According to r2SCAN+rVV10, K₂UPuS₄ (No. 10) has a cohesive energy of 4.86 eV/atom, a density of states at the Fermi level of 0.33 per eV per atom, a γ_band of 6.16 mJ/(mol K²), a density ρ of 5.33 g/cc and a SOC-corrected formation energy of -1.857 eV/atom.

At the PBEsol+DMFT level, Sc₃Co₂Ga (No. 123) (-2.4% axial strain in the [001] direction) shows an electronic specific heat coefficient of 17.658 mJ/(mol K²).

At the PBEsol+DMFT level, TiMnCoGa (No. 216) shows an electronic specific heat coefficient of 49.84 mJ/(mol K²).

According to r²SCAN, Rb₂Cd(CO₃)₂ (No. 166) has an isochoric heat capacity C_V at T = 50 K of 62 J/(mol K), an isochoric heat capacity C_V at T = 100 K of 121 J/(mol K), an isochoric heat capacity C_V at T = 200 K of 165 J/(mol K), an isochoric heat capacity C_V at T = 298 K of 190 J/(mol K), an isochoric heat capacity C_V at T = 600 K of 234 J/(mol K) and an isochoric heat capacity C_V at T = 1000 K of 256 J/(mol K).